Calculations on the (0001) face of C40 chromium disilicide (12.6 Å thick film) with DFT (PBEsol) yield a work function φ of 4.3 eV. When CrSi2 (P6222) is measured, the work function is 3.7 eV.
With DFT (r2SCAN), we obtain for LaSc5O9 [Cm] (-1.6% uniaxial strain along [010]) a low-frequency dielectric constant of 22.
With DFT (r2SCAN), we obtain for YSc5N6 [C2/m] (at 300 K) a third- to second-order force ratio F_3/F_2 in percent at classical thermal displacements of 10 and a 100 × τ_4ph⁻¹/τ_total⁻¹ for heat-carrying modes of 5.
With DFT (r2SCAN), we obtain for FeCo5Al6 [Cmmm, no. 65] a net magnetization of 0.011 T and a spin polarization P at the Fermi energy of 1 %.